First-principles data

Task: estimate the DFT (PBEsol) result for BaGd2PdO5 in P4/mbm.
Answer: formation energy per atom -2.75 eV atom⁻¹

Q: What does DFT (PBEsol) give for Si3GeSn2 in P3m1?
A: The formation energy per atom is 0.12 eV atom⁻¹.

Task: estimate the r²SCAN+rVV10 result for Ti2AsSe6 in C2/m.
Answer: formation energy per atom -0.86 eV atom⁻¹

Task: estimate the DFT-LDA result for CaAgSI in R-3m.
Answer: formation energy per atom -1.39 eV atom⁻¹

Q: What does PET-MAD-S 1.6 (machine-learned potential) give for Mg2PtZn in Fm-3m?
A: The formation energy per atom is -0.56 eV atom⁻¹.

Task: estimate the r²SCAN+rVV10 result for C14H14B2N2NiO8S4 in P-1.
Answer: formation energy per atom -0.52 eV atom⁻¹

Q: What does r2SCAN meta-GGA give for Mg3Pd3In2 in Immm?
A: The formation energy per atom is -0.55 eV atom⁻¹.

Q: What does r2SCAN meta-GGA give for Ti4MoN3 in Cmcm?
A: The formation energy per atom is -1.47 eV atom⁻¹.

Q: What does r2SCAN meta-GGA give for MgHg4Se2S2Te in C2 (remark: doubtful)?
A: The formation energy per atom is -0.47 eV atom⁻¹.

Task: estimate the r²SCAN+rVV10 result for Li2C6H4O8S2·2H2O in P-1.
Answer: formation energy per atom -1.00 eV atom⁻¹

Task: estimate the r2SCAN meta-GGA result for LaCoP in I41md.
Answer: formation energy per atom -1.02 eV atom⁻¹

Q: What does PET-MAD-S 1.6 (machine-learned potential) give for Y3Cu2Zn4 in C2/m?
A: The formation energy per atom is -0.39 eV atom⁻¹.

Task: estimate the r2SCAN meta-GGA result for YMnSi in P4/nmm.
Answer: formation energy per atom -0.67 eV atom⁻¹

Q: What does rev-vdW-DF2 give for In2GeF4 in I4/mmm?
A: The formation energy per atom is -1.89 eV atom⁻¹.

Q: What does r2SCAN meta-GGA give for K2SnO3 in Pnma?
A: The formation energy per atom is -1.78 eV atom⁻¹.

Q: What does r2SCAN meta-GGA give for NdZnGa3 in I-4m2?
A: The formation energy per atom is -0.54 eV atom⁻¹.

Q: What does HSE06 hybrid DFT give for InGa3Al4P8 in R3m?
A: The formation energy per atom is -0.59 eV atom⁻¹.

Task: estimate the r2SCAN meta-GGA result for HfNbZn2 in P4/mmm.
Answer: formation energy per atom -0.17 eV atom⁻¹

Task: estimate the DFT (PBEsol) result for Ca2RuPtO6 in C2/m.
Answer: formation energy per atom -1.81 eV atom⁻¹

Task: estimate the r²SCAN+rVV10 result for CaAg3Te3 in R-3.
Answer: formation energy per atom -0.53 eV atom⁻¹

Q: What does r2SCAN meta-GGA give for Mg2NiCr3S8 in R-3m?
A: The formation energy per atom is -1.09 eV atom⁻¹.

Q: What does r²SCAN+rVV10 give for SnHfSi2O8 in C2/m?
A: The formation energy per atom is -2.75 eV atom⁻¹.

Q: What does PET-OMat-S (machine-learned potential) give for PtPd2Ag3 in P-3m1?
A: The formation energy per atom is -0.03 eV atom⁻¹.

Q: What does r2SCAN meta-GGA give for LiCu2Mn6Te9 in Imm2?
A: The formation energy per atom is -0.46 eV atom⁻¹.

Task: estimate the r²SCAN+rVV10 result for LiGa2AsTe2 in I-4m2.
Answer: formation energy per atom -0.60 eV atom⁻¹

Q: What does r²SCAN+U give for Rb3UF7 in Cm?
A: The formation energy per atom is -3.50 eV atom⁻¹.

Task: estimate the BEEF-vdW result for CsNbB2O6 in Pmn21.
Answer: formation energy per atom -2.54 eV atom⁻¹

Task: estimate the r2SCAN meta-GGA result for ScTiSnN in P63mc.
Answer: formation energy per atom -1.28 eV atom⁻¹

Q: What does r2SCAN meta-GGA give for BaZr(AsO4)2 in C2/m?
A: The formation energy per atom is -2.39 eV atom⁻¹.

Task: estimate the r2SCAN meta-GGA result for γ-VH2 in Fm-3m (no spin).
Answer: formation energy per atom -0.24 eV atom⁻¹

Q: What does r²SCAN+rVV10 give for BiNi2Te3 in C2/m?
A: The formation energy per atom is -0.22 eV atom⁻¹.

Task: estimate the r2SCAN meta-GGA result for CaCe2PN5 in I4/mcm.
Answer: formation energy per atom -1.41 eV atom⁻¹